Simulation summary

tetragonal Ca2 Ge3 Ni4 Pt1 (#115) was studied in DFT (r2SCAN), where its reflectance (450 nm) equals 52 %, its reflectance (550 nm) equals 54 %, its reflectance (633 nm) equals 60 % and its reflectance (650 nm) equals 62 %.

Ca3Cr3(PO4)4 (P-1) was studied in r²SCAN+U, where its elastic constant (C11) equals 181 GPa, its elastic constant (C12) equals 46.6 GPa, its elastic constant (C13) equals 46.9 GPa, its elastic constant (C22) equals 117 GPa, its elastic constant (C23) equals 53.4 GPa and its elastic constant (C33) equals 128 GPa.

Within DFT (r2SCAN), Sr2Ca6La (P-6m2) is found to have a nearest neighbours (Ca–Ca) of 3.72 Å, a nearest neighbours (Ca–La) of 3.90 Å and a nearest neighbours (Sr–Sr) of 3.98 Å.

Within DFT (r2SCAN), hexagonal ordered W0.75Mo0.25S2 (#187) is found to have a powder d of 3.47 pm/V, a largest d with pump and harmonic polarised alike of 5.02 pm/V and a Miller ratio of 0.004 pm/V.

Within r²SCAN+rVV10 with HSE06 band edges, F-43m ZnTe(111)B on P-3c1 Mg4Nb2O9(0001) is found to have a valence offset (film less substrate) of 2.70 eV and a conduction offset (film less substrate) of -0.51 eV.

monoclinic O6 Si2 Zr1 (#15) was studied in DFT (r2SCAN), where its shear modulus equals 57 GPa and its Young's modulus equals 144 GPa.

Si15Sb9Te76 glass (at.%) was studied in r²SCAN+rVV10 (remark: a learned potential made the glass; this method failed its lab check; its conductivities tend to be low), where its Allen-Feldman thermal conductivity at 300 K equals 0.117 W/(m K) and its thermal diffusivity at 300 K equals 0.107 mm²/s.

Within DFT (r2SCAN), trigonal O2 Ti1 (#152) is found to have a distance to the next valence band of 0.00 eV.

Within DFT (PBEsol), monoclinic Hg2 Pb4 S1 Se4 Te1 (#8) is found to have a formation energy of -0.28 eV per atom.

Within r²SCAN+rVV10, Cu2SiS3 (Cmc21) (-2% uniaxial strain along [100]) is found to have a volume of 17.1 Å³ per atom.

cubic F3 Mn1 (#221) was studied in r²SCAN+U, where its unscreened plasma energy of free electrons equals 3.13 eV, its lowest plasmon equals 2.74 eV, its width of clear window above plasmon equals 3.77 eV, its plasmonic quality −ε1/ε2 at 633 nm equals 1.5, its sunlight absorbed by an opaque piece equals 43 % and its daylight through a 10 nm film equals 91 %.

orthorhombic C4H4N2O10V4Zn (#63) was studied in r²SCAN+rVV10 shifted to the HSE06 gap, where its theoretical onset above band gap equals 0.05 eV, its onset of direct absorption at 10 per μm equals 1.67 eV and its efficiency of an ideal solar cell 0.5 μm thick by direct absorption equals 28.2 %.

Within DFT (r2SCAN), TiNiGe2 (P4/nmm) is found to have a formation energy of -0.44 eV per atom.

hexagonal InGaO3(0001) covered by orthorhombic PtF4(110) was studied in r²SCAN+rVV10 with HSE06 band edges, where its valence offset (film less substrate) equals -1.25 eV and its conduction offset (film less substrate) equals -1.25 eV.

Within r²SCAN+U, monoclinic Co1 O12 S3 Ti1 (#9) is found to have a volume of 13.6 Å³ per atom.

tetragonal Ca7 Ni4 Sn13 (#83) was studied in DFT (r2SCAN), where its states at the Fermi level per eV per atom of its element (Ca 3d) equals 0.30, its states at the Fermi level per eV per atom of its element (Ni 3d) equals 0.48, its states at the Fermi level per eV per atom of its element (Sn 5s) equals 0.053 and its states at the Fermi level per eV per atom of its element (Sn 5p) equals 0.38.

A neutral Mg vacancy (V_Mg) (4-fold site) in orthorhombic Mg2 O4 Pd1 (#74) (56-atom cell, chemical potentials of the pure elements) was studied in DFT (LDA) (remark: doubtful: it includes the strain energy of another functional's geometry), where its formation energy equals 8.35 eV.

The 119Sn Mössbauer spectrum of monoclinic F7 Sn1 Y1 (#4) was studied in DFT (r2SCAN), where its isomer shift against CaSnO3 or SnO2 (Sn) equals -0.40 mm/s, its quadrupole splitting (Sn) equals 0.22 mm/s, its field gradient Vzz (Sn) equals -2.44 ×10²¹ V/m² and its field gradient's asymmetry (Sn) equals 0.81.

Hf3RuZn2 (P4/mmm) was studied in DFT (r2SCAN), where its formation energy equals -0.43 eV per atom.

CsYZnSe3 (Cmcm) was studied in r²SCAN+rVV10 and r²SCAN, where its mean longitudinal polar phonon equals 23 meV.

Na3LaEr2Te6 (C2/m) was studied in r²SCAN+rVV10, where its mean Bader basin volume (Na) equals 10.1 Å³, its mean Bader basin volume (La) equals 23.1 Å³, its mean Bader basin volume (Er) equals 17.1 Å³ and its mean Bader basin volume (Te) equals 48.8 Å³.

Within DFT (PBEsol), CdZn3O4 (R-3m) is found to have a formation energy of -1.26 eV per atom.

YCrW2O8 (P2/c) was studied in r²SCAN+U, where its elastic constant (C46) equals 19.2 GPa.

Within DFT (r2SCAN), monoclinic Ga1 K3 O3 (#12) is found to have a mean electron effective mass of 0.45 electron masses.